| compound | symmetry | case | functional | remark | net magnetic moment μ [μ_B/atom] |
|---|---|---|---|---|---|
| GaSc2As | Cmcm | - | r²SCAN | - | 0.00 |
| PdNi5 | Cmmm | - | r²SCAN | - | 0.69 |
| CuPt12Fe3 | P4/mmm | - | r²SCAN | - | 0.89 |
| Ti5P3 | Pnma | - | r²SCAN | - | 0.00 |
| NpLi2K2O4 | C2/m | - | r²SCAN+U | - | 0.33 |
| UAs | Pm-3m | - | r²SCAN | - | 1.49 |
| rutile-type RuO2 | - | - | r²SCAN+D3 | in its own antiferromagnetic order | 0.00 |
| CrP3O9 | Cc | - | r²SCAN+U | - | 0.23 |
| Zn16MnZr2 | R3m | - | r²SCAN | - | 0.00 |
| Fe3Co3Ge2 | Pmmm | - | r²SCAN | - | 1.43 |
| Pt4PdRh3 | I4/mmm | - | r²SCAN | - | 0.51 |
| Pt3Pd2Co3 | P3m1 | - | LDA | - | 0.91 |
| Ga2S3 | P-3c1 | - | r²SCAN+rVV10 | - | 0.00 |
| Co3Mg3Sc2 | P4/mmm | - | r²SCAN | - | 0.00 |
| Mn2LaGe2N | Cmmm | under biaxial strain of -2% in the (001) plane | r²SCAN | - | 0.00 |
| GdCsS2 | R-3m | - | r²SCAN+rVV10 | - | 0.00 |
| Ba3Pt2Zn2As4 | C2/m | - | r²SCAN | - | 0.00 |
| RhMgO3 | P21/m | - | r²SCAN | the magnetic order is undecided | 0.20 |
| Re3Ce2Si5 | P4/mnc | - | r²SCAN | - | 0.00 |
| K2Cu2Cl5 | Ima2 | - | r²SCAN+U+rVV10 | - | 0.07 |
| Al2TmGe2 | P-3m1 | - | r²SCAN | 4f moments left out | 0.00 |
| (11-20)-oriented Cu2NiCo4 surface | R-3m | 3.7-Å-thick slab | r²SCAN | - | 1.21 |
| Cr2Cs3Br9 | P63/mmc | - | r²SCAN+U+rVV10 | - | 0.00 |
| BiCu3Ni4O12 | Im-3 | - | r²SCAN | - | 0.20 |